First-principles data

LaNb3O9 (space group P21/m) by HSE => magnetic moment per formula unit 0.00 μB
InNb2O4F2 (space group I41/amd) by r²SCAN => net moment 1.00 μB/formula unit
SrIr2Ge2 (space group I4/mmm) by r²SCAN => net magnetic moment 0.00 μB/formula unit
B2 ZrIr by GGA-PBEsol => total magnetic moment 0.00 μB/formula unit